Simulation summary

rhombohedral Fe2Ni2In (space group R-3m) by DFT (PBEsol) (remark: another spin order may be lower) => magnetic moment 6.02 μB per formula unit